Calculated properties

PtFe2CrN in P4/mmm was studied in r2SCAN meta-GGA, where its unscreened plasma frequency equals 3.38 eV, its r.m.s. Fermi speed equals 3.31 ×10⁵ m/s, its figure of merit ρ0λ equals 16.2 ×10⁻¹⁶ Ω m², its lowest plasma frequency ωp equals 2.98 eV, its largest principal plasma frequency equals 3.56 eV and its ρ × λ (best axis) equals 15.5 ×10⁻¹⁶ Ω m².
Within r²SCAN+rVV10, La8Ge3Se4S in R-3m is found to have an unscreened plasma frequency of 3.05 eV, a r.m.s. Fermi speed of 6.06 ×10⁵ m/s and a figure of merit ρ0λ of 32.1 ×10⁻¹⁶ Ω m².
Ni7Th2 in R-3m was studied in r2SCAN meta-GGA, where its unscreened plasma frequency equals 2.14 eV, its r.m.s. Fermi speed equals 1.83 ×10⁵ m/s, its figure of merit ρ0λ equals 24.4 ×10⁻¹⁶ Ω m², its lowest plasma frequency ωp equals 2.02 eV, its largest principal plasma frequency equals 2.35 eV and its ρ × λ (best axis) equals 21.5 ×10⁻¹⁶ Ω m².
Within r2SCAN meta-GGA, Nb4MoMn5 in P4/mmm is found to have an unscreened plasma frequency of 3.97 eV, a r.m.s. Fermi speed of 3.96 ×10⁵ m/s, a figure of merit ρ0λ of 13.8 ×10⁻¹⁶ Ω m², a lowest plasma frequency ωp of 2.95 eV, a largest principal plasma frequency of 4.39 eV and a ρ × λ (best axis) of 11.5 ×10⁻¹⁶ Ω m².